First-principles data

Formula	Symmetry	Method	Remark	Result
InP (indium phosphide)	I4/mcm	GGA-PBEsol	-	volume of the conventional unit cell 321.8 Å³; number of atoms in the cell 16
In4AsN3	P-43m	MACE-MPA-0 (machine-learned potential)	-	volume of the conventional unit cell 149.4 Å³; number of formula units Z 1
MgAs₂Se₄	R3̄m	r2SCAN+rVV10	-	unit cell volume (hexagonal axes, 21 atoms) 473.6 Å³; volume per atom 22.55 Å³
zinc cadmium mercury telluride ZnCdHg₂Te₄	P4̄2m	PET-OMAD-S+D3(BJ) (machine-learned potential)	-	unit cell volume 252.3 Å³; number of formula units Z 1; volume per atom 31.53 Å³
tin lead silicide SnPb₉Si₂	P4̄m2	r2SCAN meta-GGA	-	volume of the unit cell 447.1 Å³; number of formula units Z 1
UO3	P212121	GGA-PBEsol	-	unit-cell volume (Z = 4) 211.0 Å³; volume per atom 13.19 Å³
cesium strontium thallium chloride CsSrTlCl₆	P312	r2SCAN+D4	-	cell volume V 335.9 Å³; number of atoms in the cell 9
PdCuSe4	P2/m	HSEsol	-	volume of the conventional unit cell (6 atoms) 122.7 Å³
sodium ruthenium oxide NaRuO₃	C2/m	N12	-	unit cell volume (20 atoms) 237.5 Å³
BaMn₂As₂ (barium manganese arsenide)	I4/mmm	r2SCAN meta-GGA	-	cell volume V (10 atoms) 234.0 Å³
copper zinc oxide Cu₄ZnO₃	P1	r2SCAN meta-GGA	-	unit-cell volume (80 atoms) 1003 Å³
MoSi2-type Al₂Os	-	LAK	-	volume of the unit cell 83.49 Å³; number of formula units Z 2; volume per atom 13.92 Å³
nickel molybdenum oxide NiMo₂O₇	P2/c	r2SCAN+U+rVV10	-	cell volume (40 atoms) 441.6 Å³
wurtzite aluminum arsenide	P6₃mc	GGA-PBE	-	unit cell volume (4 atoms) 94.19 Å³
Ba3LaO4	C2/m	r2SCAN meta-GGA	-	unit cell volume 319.0 Å³; number of atoms in the cell 16; volume per atom 19.94 Å³
SrSb2O6	P63/mcm	r2SCAN meta-GGA	-	volume of the conventional unit cell (18 atoms) 262.8 Å³; volume per atom 14.60 Å³
sodium manganese tin sulfide Na₂MnSnS₄	I4̄	r2SCAN meta-GGA	-	unit cell volume 406.9 Å³; number of formula units Z 2; volume per atom 25.43 Å³
delafossite copper scandium oxide	R3̄m	PET-OMat-S (machine-learned potential)	-	conventional cell volume (hexagonal axes) 160.9 Å³; number of formula units Z 3; volume per atom 13.41 Å³
intermetallic MgZr	P4/nmm	EAM (force field)	doubtful: it relaxed to a cell whose proportions differ from the given one's by over 8%	volume of the conventional unit cell (4 atoms) 89.00 Å³
yttrium nickel silicide YNiSi₃	Cmmm	PBE0	-	unit-cell volume 321.4 Å³; number of formula units Z 4; volume per atom 16.07 Å³
CuPt-ordered AlGaAs₂	R3m	GGA-PBE	-	unit cell volume (hexagonal axes) 285.4 Å³; number of formula units Z 3
ThLi₂Br₂I₄	C2/m	r2SCAN+D3(BJ)-ATM+SOC	-	conventional cell volume 719.7 Å³; number of atoms in the cell 18
C5H4ClNO	Fdd2	r2SCAN+rVV10	-	unit cell volume 2091 Å³; number of formula units Z 16; volume per atom 10.89 Å³
SnSi5Ge6	P3m1	PET-OMat-S (machine-learned potential)	-	unit cell volume (Z = 1) 277.6 Å³
intermetallic Sc₃Ga	P6₃/mmc	SevenNet-0 (machine-learned potential)	-	cell volume (8 atoms) 170.7 Å³; volume per atom 21.34 Å³
α-SnO	P4/nmm	r2SCANh	-	unit cell volume 71.36 Å³; number of formula units Z 2
ordered Hf₀.₅Ti₀.₅O₂	P2₁2₁2	r2SCANh	-	unit cell volume 133.9 Å³; number of atoms in the cell 12; volume per atom 11.16 Å³
In5Ge3	I4/mcm	r2SCAN meta-GGA	-	volume of the unit cell (32 atoms) 779.5 Å³
intermetallic Sr₅Mg	P6̄2m	BLYP	-	unit cell volume 283.6 Å³; number of formula units Z 1
TiGeSi	C2/c	BLYP	-	cell volume 195.6 Å³; number of atoms in the cell 12
L11 PtCu	R-3m	GGA-PBEsol	-	conventional cell volume (hexagonal axes) 80.40 Å³; number of atoms in the cell 6; volume per atom 13.40 Å³
chalcopyrite zinc germanium arsenide	-	HSE06 hybrid DFT	-	cell volume (16 atoms) 364.3 Å³; volume per atom 22.77 Å³